Simulation summary

ZnAgCd [P-6m2, hexagonal] / r²SCAN (remark: without LO-TO splitting) / top optical phonon: 165 cm-1
GaPtCoSc [F-43m, cubic] / r²SCAN / electrons per atom (filled shells, Sc 3d): 2.0 / band centre from the Fermi level (filled shells, Sc 3d): -2.70 eV / electrons per atom (filled shells, Co 3d): 7.8 / band centre from the Fermi level (filled shells, Co 3d): -2.04 eV / electrons per atom (filled shells, Pt 5d): 8.9 / band centre from the Fermi level (filled shells, Pt 5d): -4.01 eV
CuZnO₅As [Pnnm, orthorhombic] / r²SCAN / energy above hull: 51 meV/atom / cohesive energy: 3.99 eV/atom / density: 4.43 g/cm³
Si4GeSn3 [Pmm2] / r²SCAN / volume: 25.5 Å³/atom
CuErSi [P6₃/mmc, hexagonal] / r²SCAN / shear modulus: 64.8 GPa / Young's modulus: 161 GPa / Poisson ratio: 0.24 / density: 7.99 g/cm³ / hydrostatic bulk modulus: 100 GPa / universal anisotropy index: 0.67
In₃Sr₂ [Cmce, orthorhombic] / r²SCAN / field gradient Vzz (Sr): -1.34 ×10²¹ V/m² / field gradient's asymmetry (Sr): 0.13 / quadrupole coupling size (Sr): 9.85 MHz / highest NQR line (Sr): 1.64 MHz
Pm-3m LuMg(100) on Pm-3m LaMg(100) / r2SCAN+rVV10 / work of separation: 1.74 J/m² / shortest distance across: 3.06 Å / contact potential: -0.27 eV
Na₃VSi₄O₁₁·H₂O [P-1, triclinic] / r2SCAN+U / mean Bader charge (Na): 0.90 e / mean Bader charge (V): 2.04 e / mean Bader charge (H): 0.62 e / mean Bader charge (Si): 3.33 e / mean Bader charge (O): -1.61 e
Pt2CuAl [P4/mmm], (221) surface / r²SCAN / work function: 4.73 eV
Ag3F4 [I-42d] / HSE06 / electronic permittivity: 4.59 / refractive index: 2.14 / birefringence: 0.438 / reflectance below the gap: 0.132 / electronic polarisability: 12.3 Å³ per formula unit
P₂Se₃ [P2₁/c, monoclinic] / HSE06, with r2SCAN's spin-orbit correction / computed band gap in the photodiode: 2.47 eV
Hf2Cu2Ga3 [Cmcm] / r²SCAN / permittivity at 633 nm (ε1): 5.7 / permittivity at 633 nm (ε2): 22
LiScO2 [I41/amd], interstitial Sc / r2SCAN with HSE06 band edges (remark: further charges may be stable) / unpaired electrons (charge +3): 0.00 / unpaired electrons (charge +2): 1 / unpaired electrons (charge +1): 2 / unpaired electrons (charge 0): 3
cubic BaO(100)/rhombohedral KHoS₂(10-14) heterojunction, coincidence cell 2 / r2SCAN+rVV10 with HSE06 band edges (remark: 4f levels left out) / valence offset (film less substrate): -0.104 eV / conduction offset (film less substrate): -0.0574 eV
AuKS [Cmcm, orthorhombic] / r2SCAN0 / computed band gap: 3.98 eV
CrFe₂I₈ [Cm, monoclinic] / r2SCAN+U+rVV10 / energy of formation: -0.34 eV/atom
RuRb₄O₄ [C2/m, monoclinic] / r²SCAN / mean Bader charge (Rb): 0.82 e / mean Bader charge (Ru): 1.42 e / mean Bader charge (O): -1.17 e
2H-WS₂ [P6₃/mmc, hexagonal], nearest-neighbor C_S–C_S pair / HSE06 / net spin moment (charge 0): 0 μB / net spin moment (charge -1): 1 μB / net spin moment (charge -2): 0 μB
NpMgYO₆ [P-31c, trigonal] / r²SCAN / energy above hull: 56 meV/atom / cohesive energy: 6.10 eV/atom / density: 6.22 g/cm³ / formation energy with spin-orbit coupling: -3.120 eV/atom
I4/mmm ZrH2(101) on Fdd2 Ba3P4(100), fit 3 / r2SCAN+rVV10 / shortest distance across: 2.19 Å
InPt₂La [R-3m, rhombohedral] / r²SCAN / plasma frequency: 5.28 eV / rms Fermi velocity: 6.82 ×10⁵ m/s / resistivity times mean free path: 13.2 ×10⁻¹⁶ Ω m² / lowest plasma frequency: 3.89 eV / highest plasma frequency: 5.85 eV / resistivity times mean free path along best axis: 11.2 ×10⁻¹⁶ Ω m²
Sn₂IrSr [Cmcm, orthorhombic] / r²SCAN (remark: metallic, and in good metals electrons carry most of the heat) / bulk over shear modulus: 1.78 / longitudinal sound speed: 3.62 km/s / transverse sound speed: 2.05 km/s / mean sound speed: 2.28 km/s / Debye temperature: 234 K / minimum lattice thermal conductivity: 0.51 W/(m K)
Ir₅Sc₂P₂ [P4/mmm, tetragonal], Pt_Ir (14-fold site), site fraction 1/20 / HSE06 / substitution energy: -0.74 eV
amorphous AlN, B on Al's site / HSE06 (remark: this method failed its lab check in oxides; a learned potential made the glass; the carrier often lies away from the defect) / standard deviation over sites of the transition level above valence band (+1/0): 0.09 eV / standard deviation over sites of the transition level above valence band (0/-1): 0.22 eV